Crystal & Symmetry & Method & Bulk elastic modulus [GPa] \\
\hline
GdAgOS & P4/nmm & PBEsol & 89 \\
TbPO4 & I41/amd & vdW-DF-cx, under hydrostatic pressure & 147 \\
Co$_2$Al & P$\bar{3}$m1 & r2SCAN & 177 \\
Sc2ZnIn5 & Amm2 & r2SCAN & 68 \\
GeTeSe & P1 & r2SCAN+rVV10 & 21 \\
Zr3AuAl3Si2 & P-62m & PET-OMat-S (machine-learned potential) & 124 \\
Be$_2$SeS & I$\bar{4}$2d & r2SCAN & 88 \\
VIrGe & F$\bar{4}$3m & r2SCAN & 205 \\